Computed values

Calculations on monoclinic IrPd3B2 [Pm] with DFT-r2SCAN yield a CIELAB lightness of 75, a CIELAB red-green coordinate a* of 0.00, a b* coordinate in CIELAB colour space of 5 and a CIELAB chroma C* of 5.

Calculations on Zr2Pd3 [I4/mmm] with DFT-r2SCAN yield a CIELAB lightness of 67, a CIELAB red-green coordinate a* of 7, a b* coordinate in CIELAB colour space of -1 and a CIELAB chroma C* of 7.

Calculations on cubic YCo4Ga [F-43m] with DFT-r2SCAN yield a CIELAB lightness of 81, a CIELAB red-green coordinate a* of -3, a b* coordinate in CIELAB colour space of 4 and a CIELAB chroma C* of 5.

With DFT-r2SCAN, we obtain for rhombohedral La2Mg15Al2 [R-3m] a CIELAB lightness of 89, a CIELAB red-green coordinate a* of 1, a b* coordinate in CIELAB colour space of 2 and a CIELAB chroma C* of 2.